CrFe$_{4}$Al$_{6}$ [Immm, no. 71] by mBEEF (remark: another spin order may be lower) => net magnetic moment 7.18 μB/formula unit
Cs$_{3}$Cu$_{3}$P$_{2}$ [R-3m, no. 166] by r²SCAN => total magnetic moment 0.00 μB per formula unit
vanadium tungsten sulfide (VWS4) [P-3m1] by r²SCAN (remark: another spin order may be lower) => magnetic moment per formula unit 0.96 μB
CaCuSn [F-43m, no. 216] by r²SCAN => total magnetic moment 0.00 μB per formula unit
titanium dibromide (TiBr$_{2}$) [Fm-3m, no. 225] by HSE06 (remark: another spin order may be lower) => net magnetisation 2.00 μB per formula unit
Ga$_{7}$Te$_{8}$Cl$_{5}$ [P1, no. 1] by r²SCAN+rVV10 => total spin moment 0.00 μB per formula unit
Sc$_{2}$MnRh$_{3}$ [P-3m1, no. 164] by rVV10+SOC => magnetic moment 4.46 μB/formula unit
V$_{10}$Re$_{3}$Fe$_{3}$Sb$_{2}$ [Pmm2, no. 25] by r²SCAN => total spin moment 4.34 μB/formula unit
La$_{2}$NiO$_{3}$(O$_{2}$) [Cc, no. 9] by r²SCAN+U => total magnetic moment 0.00 μB per formula unit
CaCoSi [P4/nmm, no. 129] by GGA-PBE => net magnetic moment 0.00 μB per formula unit
calcium metagermanate (CaGeO$_{3}$) [R-3, no. 148] by r²SCAN => magnetic moment 0.00 μB per formula unit
Rb3Mn2Se4 [C2/c] by r²SCAN+rVV10 => total spin moment 0.00 μB/formula unit